{"formula": "Ir2Ni2GeSi", "sg": "P-6m2", "xc": "PET-OMat-S (machine-learned potential)", "cell volume V (6 atoms) [Å³]": 76.68}
{"formula": "In2TeSe", "sg": "R3m", "xc": "PET-OMAD-S+D3(BJ) (machine-learned potential)", "unit-cell volume (hexagonal axes) [Å³]": 358.2, "number of formula units Z": 3}